crystal, space group, system, method, result
RuP, Pnma, -, r2SCAN meta-GGA, dNN(Ru–P) 2.33 angstrom
hafnium oxide (Hf4O), Pm-3m, -, SCAN+rVV10, DOS within ~0.2 eV of EF 0.670 states/eV per atom
Zr3Ti2Zn3 intermetallic, Immm, -, r2SCAN meta-GGA, ε1 at 633 nm 4.3; imaginary part of the dielectric function at 633 nm 22
Sr2Cu2SSeF2, P4mm, -, DFT (PBEsol), volume 17 Å³/atom
lithium iron carbide (LiFe3C), Pm-3m, -, DFT-LDA, net magnetic moment μ 1.0 μB/atom
rubidium cadmium phosphide (RbCdP), P4/nmm, with the lattice vectors of RbZnP, Hartree-Fock, calculated band gap Eg 6.8 eV
tetragonal NbRu, -, -, r2SCAN meta-GGA, average Bader volume of Nb 13.3 Å3; average Bader volume of Ru 18.3 Å3
B2AsP, I-42d, -, r2SCAN meta-GGA, static εr 9
Ta2ZrN3, P63/mmc, -, PET-MAD-S 1.6 (machine-learned potential), Hill shear modulus 168.3 GPa; VRH-averaged elastic modulus E 411.9 GPa; C11 411.9 GPa; C12 105.8 GPa; C13 182.7 GPa; C33 502.3 GPa
zirconium titanium arsenide (ZrTiAs), I4/mmm, at p = 10 GPa, r2SCAN meta-GGA, DOS within ~0.2 eV of EF 0.456 states/eV per atom
ScMgIr intermetallic, I4mm, -, r2SCAN meta-GGA, total DOS at the Fermi energy calculated with SOC 0.08 per eV per atom; cohesive energy including spin-orbit coupling 4.65 eV/atom
BiITe on BiOBr, -, -, r2SCAN+rVV10 with HSE06 band edges, ΔEc (BiITe relative to BiOBr) 0.235 eV
LiY2SbO6, R3, -, HSE06 hybrid DFT, calculated smallest direct gap 5.58 eV
ordered SnSe0.75S0.25, Pm, "temperature: 600, bands: hse06, carriers: holes, doping: 19", r2SCAN's bands fitted to HSE06's (with spin-orbit coupling), "band-gap energy of the bands employed, from HSE06 with spin-orbit coupling (SOC) 0.95 eV"
La3AuIn2, P4/mmm, -, HSE12, lowest zone-center optical phonon frequency (negative if imaginary) 49.68 cm^-1
Al6AsP5, Cm, +1% strain applied along the [001] axis, DFT (PBEsol), "hole effective mass (harmonic mean over directions) 0.336 m_e; strain energy per atom 0.752 meV per atom; uniaxial stress (+ tensile, − compressive) 1.196 GPa"